We ran MACE-MPA-0 (machine-learned potential) on AgPt (P4/nmm) and found that its volume of the unit cell (4 atoms) is 66.48 Å³ and its volume per atom is 16.62 Å³.
We ran r²SCAN+rVV10 on chalcopyrite silver indium telluride and found that its volume of the unit cell is 535.2 Å³ and its number of atoms in the cell is 16.
We ran GGA-PBEsol on LuY₂Cu (P4/mmm) and found that its volume of the unit cell is 99.10 Å³ and its number of formula units Z is 1.
When VSi2 (I4/mmm) is calculated with MACE-MPA-0 (machine-learned potential), the volume of the unit cell is 76.05 Å³ and the number of formula units Z is 2.
When In₂GaAlO₆ (Cm) is calculated with r²SCAN, the volume of the unit cell (20 atoms) is 241.2 Å³.
We ran r²SCAN on TaWMo₂Ge₄Si₄ (Imm2) and found that its volume of the unit cell is 347.4 Å³ and its number of atoms in the cell is 24.
When Sc₇GaN₈ (I4/mmm) is calculated with GGA-PBEsol, the volume of the unit cell is 351.1 Å³ and the number of formula units Z is 2.
We ran PBE+D3(BJ) on NbPI (P6̄m2) and found that its volume of the unit cell (6 atoms) is 130.3 Å³.
We ran PET-OMat-S (machine-learned potential) on UPSe (P4/nmm) and found that its volume of the unit cell (Z = 2) is 124.2 Å³.
When Be₂ZnCd₃S₆ (P1) is calculated with GGA-PBEsol, the volume of the unit cell is 236.9 Å³, the number of formula units Z is 1 and the volume per atom is 19.74 Å³.
When CaZr₂Ir₂ (I4/mmm) is calculated with r²SCAN+rVV10, the volume of the unit cell (Z = 2) is 222.1 Å³ and the volume per atom is 22.21 Å³.
We ran GGA-PBE on Ti4PtAl7 (Pmmm) and found that its volume of the unit cell (Z = 1) is 189.5 Å³.
We ran HSE on MgCdHgZnS4 (Pm) and found that its volume of the unit cell is 187.2 Å³, its number of atoms in the cell is 8 and its volume per atom is 23.40 Å³.
We ran DFT-LDA on stannite Cu2ZnGeSe4 (I-42m) and found that its volume of the unit cell is 335.1 Å³ and its number of formula units Z is 2.
We ran r²SCAN on NbSiP (P4/nmm) and found that its volume of the unit cell is 91.14 Å³, its number of atoms in the cell is 6 and its volume per atom is 15.19 Å³.
When W₅N₆ (P6₃/mcm) is calculated with r²SCAN+rVV10, the volume of the unit cell is 230.6 Å³ and the number of formula units Z is 2.
When Mg₂Cd₃S₄Se (R3m) is calculated with PET-OMAD-S (machine-learned potential), the volume of the unit cell (hexagonal axes, 30 atoms) is 735.5 Å³ and the volume per atom is 24.52 Å³.
When LiPt (R3̄m) is calculated with r²SCAN, the volume of the unit cell (hexagonal axes, Z = 3) is 81.66 Å³ and the volume per atom is 13.61 Å³.
We ran LDA+U on SrAu₂O₂ (I4₁/amd) and found that its volume of the unit cell is 327.4 Å³ and its number of formula units Z is 4.
When Li₂BiNbO₆ (Amm2) is calculated with SevenNet-0 (machine-learned potential), the volume of the unit cell is 311.1 Å³ and the number of formula units Z is 2.
When Mg2SnSiO6 (R3) is calculated with GGA-PBEsol, the volume of the unit cell (hexagonal axes, 30 atoms) is 300.2 Å³.
When In2TeSe (R3m) is calculated with MACE-MPA-0+D3(BJ) (machine-learned potential), the volume of the unit cell (hexagonal axes) is 782.0 Å³ and the number of formula units Z is 6.
When MnInO₃ (indium manganite) (Pnma) is calculated with GGA-PBE, the volume of the unit cell is 221.8 Å³ and the number of formula units Z is 4.
We ran GGA-PBEsol on Sn₄Ge₇C (P3m1) and found that its volume of the unit cell (Z = 1) is 294.8 Å³.
We ran optB86b-vdW on Al₃BN₂P₂ (P3m1) and found that its volume of the unit cell (8 atoms) is 105.8 Å³ and its volume per atom is 13.22 Å³.
When orthorhombic perovskite potassium niobate is calculated with revPBE, the volume of the unit cell (Z = 2) is 137.7 Å³.
When RuTe2 (Pa-3) is calculated with GGA-PBEsol, the volume of the unit cell (Z = 4) is 259.1 Å³ and the volume per atom is 21.59 Å³.
We ran r²SCAN+D4 on AlSbO4 (P3121) and found that its volume of the unit cell (18 atoms) is 268.4 Å³.
When ScPtAgIn (F-43m) is calculated with GGA-PBEsol, the volume of the unit cell (16 atoms) is 284.8 Å³.
When BeLi₂Br₄ (I4̄2m) is calculated with TM, the volume of the unit cell is 348.7 Å³ and the number of formula units Z is 2.
When Sb₂Se₂S (Pnma) is calculated with HSEsol, the volume of the unit cell is 534.0 Å³, the number of atoms in the cell is 20 and the volume per atom is 26.70 Å³.
We ran r²SCAN+U on V₆O₁₁F (Pm) and found that its volume of the unit cell (18 atoms) is 180.4 Å³.